Fe-Ni-Hf glass (23 at.% Ni and 14 at.% Hf, balance Fe)
functional: r2SCAN
remark: a learned potential made the glass; this method failed its lab check
lattice thermal conductivity at room temperature: 0.69 W/(m·K)

amorphous Fe41Co28B19P12
functional: r2SCAN
remark: a learned potential made the glass; this method failed its lab check
lattice thermal conductivity at room temperature: 0.83 W/(m·K)

amorphous Co70Hf18Al12
functional: r2SCAN
remark: a learned potential made the glass; this method failed its lab check
lattice thermal conductivity at room temperature: 0.60 W/(m·K)

Co-Y-Hf glass (19 at.% Y and 8 at.% Hf, balance Co)
functional: r2SCAN
remark: a learned potential made the glass; this method failed its lab check
lattice thermal conductivity at room temperature: 0.59 W/(m·K)